Crystal, Space group, Functional, Elastic stiffness C44 [GPa], Elastic stiffness C55 [GPa], Elastic stiffness C66 [GPa]
V2O3, Iba2, r2SCAN+U, 94.2, 91.9, 93.7